[r2SCAN-L] Bi2PdZr6 (P-62m, no. 189): unit cell volume (9 atoms) = 205.6 Å³
[r2SCAN] PtTiF6 (R-3): volume of the conventional unit cell (hexagonal axes, 24 atoms) = 328.1 Å³
[r2SCAN] Cs2PbF6 (Fm-3m): unit cell volume (36 atoms) = 790.2 Å³
[r2SCAN] NbHfLuO6 (P2_1, no. 4): unit cell volume = 203.0 Å³, number of formula units Z = 2
[PBEsol] plutonium monoantimonide (P6_3/mmc, no. 194): unit cell volume = 120.0 Å³, number of formula units Z = 2
[SevenNet-0 (machine-learned potential)] Zn2Pt3La (P6/mmm, no. 191): cell volume V = 111.0 Å³, number of formula units Z = 1
[LDA] TaWHf2O8 (Cmmm, no. 65): unit cell volume = 281.6 Å³, number of atoms in the cell = 24
[PBE+D3(BJ)] CdI2-type tin diselenide: volume of the unit cell (3 atoms) = 76.72 Å³
[PBE+D3(BJ)] TaMoSe4 (Pmmn): volume of the conventional unit cell (Z = 2) = 245.4 Å³
[PET-OMAD-S (machine-learned potential)] Al2Ga2SbAs3 (Pm, no. 6): volume of the conventional unit cell = 193.7 Å³, number of formula units Z = 1, volume per atom = 24.21 Å³
[r2SCAN+rVV10] AgFr5Cl4 (I4/mmm, no. 139): cell volume = 909.4 Å³, number of formula units Z = 2
[optB88-vdW] Ni2AsSb (P-6m2) (remark: doubtful: the cell isn't fully relaxed): unit cell volume = 66.49 Å³, number of atoms in the cell = 4, volume per atom = 16.62 Å³